Computed values

Ba6BiSe4 in Cmcm; r²SCAN+rVV10; magnetic moment: 0.09 μB per atom
La2Zn4Ga3Sn in P-4m2, neutral interstitial B, 30-atom cell; vdW-DF2; density of states within about 0.4 eV of the Fermi level: 0.373 states/eV per atom
LiGdCu2P2 in P-3m1; r2SCAN; formation energy: -0.90 eV per atom
SrY2O2 in I4/mmm, wavelength: 1550, thickness: 10; PBEsol; contrast of the reflectance between polarisations at 1550 nm: 64 points
amorphous Ni68Ta5Si27 alloy (at.%); r2SCAN (remark: a learned potential made the glass; this method failed its lab check); total thermal conductivity (100 K): 2.19 W/(m K); total thermal conductivity (150 K): 3.15 W/(m K); total thermal conductivity (200 K): 4.06 W/(m K); total thermal conductivity (250 K): 4.94 W/(m K); total thermal conductivity (400 K): 7.52 W/(m K); total thermal conductivity (500 K): 9.22 W/(m K)
Ba4Pd4Li3CdZn4 in R3m; PBEsol; lowest optical phonon at the zone centre (negative if imaginary): 47.42 cm⁻¹
AgInAs2O7 in C2/c; r2SCAN; electrons per atom (filled shells, As 4s): 0.5; band centre from the valence band top (filled shells, As 4s): -9.80 eV; electrons per atom (filled shells, As 4p): 1.2; band centre from the valence band top (filled shells, As 4p): -5.91 eV; electrons per atom (filled shells, O 2p): 4.9; band centre from the valence band top (filled shells, O 2p): -3.64 eV
Ba8Pt3S in R-3m; r²SCAN+rVV10; formation energy: -0.87 eV per atom